[rev-vdW-DF2] PbTiTe3 (lead titanium telluride) [R3m]: volume of the conventional unit cell (hexagonal axes, 15 atoms) = 452.4 Å³